Mo2FeGaN (P4/mmm) by HSE06 (remark: doubtful) -> theoretical bandgap 0.0 eV
monoclinic ZrO2 (P21/c), Al_Zr–F_i center by r2SCAN (remark: Al_Zr–F_i can rearrange into a lower defect) -> metastable (−1/−2) CTL above the VBM 1.07 eV
Ag3Zn2Al2 (P-1) by r2SCAN -> bulk modulus K 99 GPa
Hf3TiN3 (R3m) by r2SCAN -> min. optical phonon freq. at Γ (imag. as negative) 44.39 cm⁻¹
Cs3Cd2Br7 (I4/mmm) by r2SCAN+rVV10 -> energy above the convex hull 7 meV/atom, cohesive energy 2.86 eV/atom, ρ_calc 4.57 g/cm3
PbCoBr4 (Cmcm) by r2SCAN+U+rVV10 -> Co spin moment magnitude (with SOC) 2.60 Bohr magnetons
La3CuAg (Cmcm) by r2SCAN -> net magnetization 0.0 μ_B/atom
Li2SnTe3 (Cc) by r2SCAN -> shear modulus G 9 GPa, Young modulus 24 GPa
ZrWSi (Pnma) by r2SCAN -> ħω_p 3.16 eV, root-mean-square Fermi velocity 4.15 ×10⁵ m/s, product of electrical resistivity ρ and carrier mean free path λ 21.8 ×10⁻¹⁶ Ω m², lowest free-carrier plasma energy 2.70 eV, largest principal plasma frequency 3.59 eV, resistivity scaling figure of merit ρλ for the best axis 17.0 ×10⁻¹⁶ Ω m²
LaPd3Al2 (P6/mmm) by r2SCAN -> elastic constant C11 188 GPa, elastic constant C12 76.0 GPa, elastic constant C13 92.5 GPa, elastic constant C33 221 GPa, elastic constant C44 55.0 GPa
Ba2Ca2BiPO (I4mm) by r2SCAN + spin-orbit coupling (remark: The undoped crystal's own electrons and holes change the coefficient by 10 μV/K or more up to 10¹⁸ per cm³ at 300 K, up to 10¹⁹ at 600 K and up to 10¹⁹ at 900 K, and the second set's often at heavier doping and lower temperature too. Those values hang on the gap, and on giving electrons and holes the same relaxation time. r2SCAN usually makes a gap too narrow. HSE06 gives these bands a gap of 0.37 eV) -> undoped Seebeck coefficient α at 300 K (scattering rate ∝ DOS) -138 μV/K, undoped Seebeck coefficient α at 600 K (scattering rate ∝ DOS) -82 μV/K, undoped Seebeck coefficient α at 900 K (scattering rate ∝ DOS) -50 μV/K
YTeCl (Pmmn) by HSE06 -> theoretical monolayer bandgap E_g 1.97 eV
LiLaO2 (P21/c), holes by HSE06 + spin-orbit coupling -> Seebeck coefficient at 300 K and a carrier concentration of 1e+18 cm⁻³ 636 μV/K, Seebeck coefficient at 300 K and a carrier concentration of 1e+19 cm⁻³ 438 μV/K, Seebeck coefficient at 300 K and a carrier concentration of 1e+20 cm⁻³ 246 μV/K, Seebeck coefficient at 300 K and a carrier concentration of 1e+21 cm⁻³ 91 μV/K
YZnPO (R-3m), point defect O_P by HSE06 (remark: further charges may be stable) -> (+1/−1) CTL above the VBM 0.29 eV, (+1/−1) CTL below the CBM 1.75 eV, (−1/−3) CTL above the VBM 1.89 eV, (−1/−3) CTL below the CBM 0.16 eV
Hf5Ge3(10-10)/WC(10-11) interface by r2SCAN+rVV10 -> work of separation per unit area 4.30 J m-2, shortest interatomic distance across the interface 2.37 Å, contact potential difference -0.446 eV
InSb(110)/BeSiN2(010) interface by r2SCAN+rVV10 -> work of separation per unit area 0.67 J m-2, shortest interatomic distance across the interface 2.14 Å, interface dipole potential step ΔV -0.72 eV
PdNb4S8 (P63/mmc) by r2SCAN -> avg. Bader charge (Pd) 0.45 e, avg. Bader charge (Nb) 1.63 e, avg. Bader charge (S) -0.87 e
AgMgGaSe3 (Cm), holes by r2SCAN + spin-orbit coupling (remark: The undoped crystal's own electrons and holes change the coefficient by 10 μV/K or more up to 10¹⁹ per cm³ at 900 K, and the second set's often at heavier doping and lower temperature too. Those values hang on the gap, and on giving electrons and holes the same relaxation time. r2SCAN usually makes a gap too narrow. HSE06 gives these bands a gap of 1.30 eV) -> peak thermoelectric power factor per relaxation time at 300 K 13 ×10¹⁰ W/(m K² s), peak thermoelectric power factor per relaxation time at 600 K 26 ×10¹⁰ W/(m K² s), peak thermoelectric power factor per relaxation time at 900 K 35 ×10¹⁰ W/(m K² s)
Mn5Fe2 (C2/c), (201) surface by r2SCAN -> work function 4.6 eV
BaB2GeO6 (R-3), +0.75% uniaxial strain along [0001] by HSE06 -> theoretical min. direct gap 6.449 eV
Mg4AuBi (Pmc21) by HSE06 -> theoretical bandgap 0.0 eV
V4O7 (P-1) by r2SCAN+U -> V rms displacement from equilibrium along a, ⟨u_a²⟩^(1/2), at 298 K 0.059 Å, u_rms(V) along b at 298 K 0.060 Å, √⟨u_c²⟩ of V at 298 K 0.059 Å, O rms displacement from equilibrium along a, ⟨u_a²⟩^(1/2), at 298 K 0.071 Å, u_rms(O) along b at 298 K 0.072 Å, √⟨u_c²⟩ of O at 298 K 0.072 Å
BaMg2Bi2 (P-3m1) by DD-r2SCANH with spin-orbit coupling -> theoretical bandgap 0.8 eV
CoPt3 (Cmmm) by LDA (remark: doubtful) -> E_MCA (positive: easy axis, negative: easy plane) 0.114 meV/atom, uniaxial magnetocrystalline anisotropy constant K_u (positive for easy axis) 1.327 MJ/m³; vs experimental value: CoPt3 (phase not stated): magnetic anisotropy constant 0.38 MJ/m³ (uniaxial perpendicular Ku, polycrystalline MBE film grown on silica at 300 C)
LaCoNiSi2 (I-4m2) by r2SCAN -> 5d-projected local density of states at the Fermi level per eV per lanthanum atom 0.58, 4f-projected local density of states at the Fermi level per eV per lanthanum atom 0.070, 3d-projected local density of states at the Fermi level per eV per cobalt atom 0.53, 3d-projected local density of states at the Fermi level per eV per nickel atom 0.34, 3p-projected local density of states at the Fermi level per eV per silicon atom 0.24
Fm-3m YP(100) on Cmcm Ta3N5(001) by r2SCAN+rVV10 (remark: this method failed a lab check: work of separation) -> work of separation per unit area 1.28 J m-2
GaReO5 (Pnma) by r2SCAN -> heat of formation -1.7 eV/atom
SrPbHg2F8 (I-4m2) by r2SCAN -> hole effective mass in the ab plane 2.1 mₑ
In3Ga3Se4Te2 (Cm) by PBE0+SOC -> theoretical bandgap 1.7 eV
CoO2H (R-3m) by r2SCAN+U -> Co 3d electron count per atom (filled states) 7.2, DOS-weighted average of E − E_VBM over occupied Co 3d states -2.08 eV, O 2p electron count per atom (filled states) 5.0, DOS-weighted average of E − E_VBM over occupied O 2p states -3.82 eV, H 1s electron count per atom (filled states) 0.3, DOS-weighted average of E − E_VBM over occupied H 1s states -7.19 eV
Sr6BiAl(BO3)6 (R-3) by r2SCAN -> B 2p electron count per atom (filled states) 1.1, DOS-weighted average of E − E_VBM over occupied B 2p states -4.52 eV, O 2p electron count per atom (filled states) 5.1, DOS-weighted average of E − E_VBM over occupied O 2p states -2.83 eV
Al3PAsSb (P3m1) by PBEsol (remark: doubtful) -> average high-frequency dielectric constant 10.18, average κ_L at 300 K 26.85 W/m-K, lattice thermal conductivity perpendicular to the c axis at 300 K 30.58 W/m-K, phonon thermal conductivity along the c-axis at 300 K 19.39 W/m-K, average lattice thermal conductivity of the isotopically pure crystal at 300 K 27.18 W/m-K, directionally averaged long-wavelength refractive index 3.190